Simulation summary

Crystal  Space group  Functional  Unit cell volume (Z = 4) [Å³]
Fe2PdO4  I41/amd  r2SCAN+U  321.7